DFT (PBEsol) predicts that Sr2Rh2Ni (space group Immm) has a unit cell volume of 210.2 Å³ and a number of atoms in the cell of 10. mBEEF gives ordered Sc0.25Ga0.25Al0.5N (space group Cmmm) a unit cell volume of 150.2 Å³ and a number of atoms in the cell of 16. DFT (PBEsol) predicts that Ba2NF (space group R-3m) has a volume of the unit cell (hexagonal axes) of 267.2 Å³ and a number of formula units Z of 3. GFN1-xTB (tight binding) predicts that CuPt-type In0.5Al0.5P has a volume of the unit cell (hexagonal axes) of 285.5 Å³, a number of atoms in the cell of 12 and a volume per atom of 23.79 Å³. DFT (PBEsol) gives ordered Sr0.5Ca0.5AuZn (space group C2/m) a cell volume V (12 atoms) of 271.3 Å³. HSE06 hybrid DFT predicts that Pd2Au2Zn (space group I4/mmm) has a conventional cell volume (10 atoms) of 156.6 Å³. r²SCAN+D3(BJ) gives HfZrSnSe6 (space group R-3) a volume of the unit cell (hexagonal axes, 54 atoms) of 1397 Å³. r²SCAN+rVV10 gives Co(ClO4)2 (cobalt perchlorate) (space group R-3) a unit-cell volume (hexagonal axes) of 413.5 Å³ and a number of formula units Z of 3. HSEsol predicts that Ba14RhAg13Sb13H (space group P-6) has a cell volume (42 atoms) of 1270 Å³. HSE06+D3 gives SbTeI (antimony telluroiodide) (space group Pnma) a unit cell volume (Z = 4) of 392.0 Å³. r2SCAN meta-GGA predicts that NaCl-type neptunium nitride has a unit cell volume (8 atoms) of 122.3 Å³. MACE-MPA-0 (machine-learned potential) predicts that LiLa2CuO2Se2 (space group P-4m2) has a unit cell volume (Z = 1) of 149.0 Å³. MACE-MPA-0 (machine-learned potential) gives Ba2BiNbO6 (space group P4/mmm) a conventional cell volume (Z = 1) of 163.8 Å³. HSE06+D3 predicts that scheelite hafnium germanate has a volume of the conventional unit cell of 243.1 Å³, a number of atoms in the cell of 24 and a volume per atom of 10.13 Å³. PET-MAD-S 1.6 (machine-learned potential) gives Zr6CN5 (space group P-31m) a conventional cell volume of 146.2 Å³ and a number of formula units Z of 1. PET-MAD-S 1.6 (machine-learned potential) predicts that La2Ag4SnGa (space group R-3m) has a unit cell volume (hexagonal axes) of 541.0 Å³, a number of formula units Z of 3 and a volume per atom of 22.54 Å³.